First-principles data

At the PBEsol level, cubic uranium trisilicide [Pm-3m] (+1% biaxial strain in the (001) plane) (remark: without LO-TO splitting) shows a highest-frequency Γ mode without LO–TO splitting of 323 cm⁻¹.
At the r²SCAN level, Cu3Au-type Pd₃Sn (+1.2% biaxial strain in the (001) plane) shows a mass per unit volume of 11.24 g/cm^3, an average nearest-neighbor distance of 2.827 Å, a smallest first-neighbour distance of palladium of 2.827 Å, a longest Pd bond length in the first coordination shell of 2.863 Å and a strain perpendicular to the (001) plane of -1.378 %.
According to r²SCAN, monoclinic Li1 Pb1 S3 Sb1 [P2₁/m] has an electron effective mass of 0.32 m₀.
According to r2SCAN+U, orthorhombic lanthanum vanadium oxide La₂VO₅ [Pnma] (remark: the magnetic order is undecided) has a largest site-resolved magnetic moment of 0.74 μB, a net magnetization of 0.00 T and an energy of the lowest non-ferromagnetic order relative to the ferromagnetic state of 0.0 meV per magnetic atom.
At the r2SCAN+U+rVV10 level, monoclinic nickel manganese bromide Ni₂MnBr₆ [C2/m] shows an electron effective mass m* (in-plane) of 3.4 m₀, a DOS effective mass m_d* of the conduction band of 9.1 m₀, an effective density of states at the conduction band edge at 300 K of 6.9e+20 per cm³, an energy offset of the next same-spin conduction band of 0.00 eV, a m_h* of 1.6 m₀ and a m_h* (∥ layers) of 1.0 m₀.
At the HSE06 level, the (111) surface of CsAuCl4 [C2/c] (ending in Cl over Cl, Cl, Cl and Cs, from the bulk band edges) shows a surface ionization energy of 8.10 eV.
According to r2SCAN+rVV10 with HSE06 band edges, R-3m Ba₂NF(10-14) covered by I4₁/amd YSi₂(001) (remark: this method failed a lab check: a barrier's change between two metals on one substrate) has a barrier height Φ_Bn of 0.15 eV and a barrier height Φ_Bp of 1.68 eV.
At the r2SCAN+U level, orthorhombic Ga1 Li3 Mn1 Mo2 Ni1 O8 [C222] shows a computed band gap of 2.51 eV.
According to HSE12s, tetragonal zirconium titanium germanide ZrTiGe [I4/mmm] (remark: without LO-TO splitting) has a highest-frequency Γ mode without LO–TO splitting of 333 cm⁻¹.
According to r²SCAN, tetragonal C1 Ge1 Mg1 Sc2 [P4/mmm] has an imaginary part of the interband dielectric function at 0.5 eV of 12, an imaginary part of the interband dielectric function at 0.75 eV of 12, an imaginary part of the interband dielectric function at 1 eV of 17, an imaginary part of the interband dielectric function at 1.25 eV of 18, an imaginary part of the interband dielectric function at 1.5 eV of 18 and an imaginary part of the interband dielectric function at 2 eV of 18.
According to r²SCAN, tetragonal barium indium tin germanide Ba₂In₄Sn₃Ge [P-4m2] has a small-sphere absorption in water over the 400–700 nm range of 12 μm²/μm³ and a small-sphere absorption in water over the 700–1350 nm range of 5.1 μm²/μm³.
According to r2SCAN + SOC, negative charge carriers (e⁻) in orthorhombic hafnium trisulfide [Cmcm] has a maximum power factor divided by relaxation time at 300 K with a Seebeck coefficient magnitude of at least 100 μV/K of 7.2 ×10¹⁰ W/(m K² s) and a maximum power factor divided by relaxation time at 600 K with a Seebeck coefficient magnitude of at least 100 μV/K of 29 ×10¹⁰ W/(m K² s).